Computed values

Within HSE06, Pr at the Ag position in AGGS (AgGaGeS₄) in I4̄, #82 (remark: 4f levels left out) is found to have a (2+/0) defect level above the top of the valence band of 1.60 eV, a (2+/0) defect level below the bottom of the conduction band of 1.47 eV, a (0/2-) defect level above the top of the valence band of 2.61 eV and a (0/2-) defect level below the bottom of the conduction band of 0.46 eV.